Computed values

r²SCAN+rVV10 predicts that CuRhSb6 (C2/m, monoclinic) has a field gradient Vzz (Rh) of -1.59 ×10²¹ V/m², a field gradient's asymmetry (Rh) of 0.88, a field gradient Vzz (Cu) of 0.56 ×10²¹ V/m², a field gradient's asymmetry (Cu) of 0.61, a quadrupole coupling size (Cu) of 2.97 MHz and a highest NQR line (Cu) of 1.58 MHz. r2SCAN gives InAuPr (P-62m, hexagonal) a highest phonon energy of 19 meV. r²SCAN+rVV10 predicts that NiB(010) [Cmcm] on Ag(100) [Fm-3m] has a work of separation of 2.90 J/m², a shortest distance across of 2.41 Å and a contact potential of 0.85 eV. PET-OMAD-S (machine-learned potential) predicts that Bi4Pd4Zr3 (I-42m, tetragonal) has a formation energy of -0.53 eV/atom. r2SCAN predicts that TaFeNiAl (F-43m) has an elastic constant (C11) of 304 GPa, an elastic constant (C12) of 153 GPa and an elastic constant (C44) of 131 GPa. r²SCAN+U predicts that NpCeNa2Cl8 (P-1, triclinic) has an electrons per atom (filled shells, Cl 3p) of 5.5 and a band centre from the valence band top (filled shells, Cl 3p) of -3.02 eV. r²SCAN+rVV10 shifted to the HSE06 gap predicts that BiLi4Rb2Sb (Pmm2, orthorhombic) has a refractive index at 589 nm (along a) of 2.98, a refractive index at 589 nm (along b) of 3.07 and a refractive index at 589 nm (along c) of 3.35. PET-OMat-S (machine-learned potential) predicts that MnHf2Mg2 (I4/mmm, tetragonal) has an elastic constant C44 of 37.16 GPa, a Poisson's ratio (Hill average) of 0.316, a longitudinal speed of sound in a polycrystal of 3.731 km/s, a transverse speed of sound in a polycrystal of 1.934 km/s and an elastic Debye temperature of 238.1 K. SevenNet-0 (machine-learned potential) predicts that Co4NbTi (F-43m, cubic) (SL with (m, n) = (1, 1)) has a volume of 12.5 Å³/atom. r²SCAN+U and HSE06 gives CaLaFeSnO6 (Pc) (remark: signs depend on the cell's orientation) a piezoelectric stress coefficient (e11) of 0.12 C/m², a piezoelectric stress coefficient (e12) of -0.28 C/m², a piezoelectric stress coefficient (e13) of -0.07 C/m², a piezoelectric stress coefficient (e15) of -0.10 C/m², a piezoelectric stress coefficient (e24) of 0.07 C/m² and a piezoelectric stress coefficient (e26) of -0.06 C/m². PBEsol gives Ga6AuLa (P4/mmm, tetragonal) ((100)-plane biaxial strain: +2%, cell clamped out of plane) a density of states within about 0.2 eV of the Fermi level of 0.284 states/eV per atom, an energy relative to the unstrained cell of 8.423 meV/atom and a mean in-plane stress, positive in tension of 3.299 GPa. r2SCAN gives a sheet of MoTe2 (+3.2% biaxial strain in its plane) a work function of 4.93 eV. HSE06 + SOC gives AlIn3As4 (P-43m, cubic) a undoped Seebeck coefficient with scattering by density of states (600 K) of -752 μV/K and a undoped Seebeck coefficient with scattering by density of states (900 K) of -488 μV/K. r2SCAN gives Hf2AgZn6 (P6/mmm) an interband ε2 (3 eV) of 15 and an interband ε2 (5 eV) of 7.0. r2SCAN predicts that the (0001) surface of Co3Fe2Ge (P-3m1, trigonal) has a surface energy of 2.17 J/m2. PBEsol+DMFT at 600 K with a fixed double counting predicts that Fe3MnB2 (Amm2, orthorhombic) has a magnetic ions' share of the states at the poorer edge of the gap by DMFT, taken as 0 if there is no gap or a wide band sets it of 0.00 %.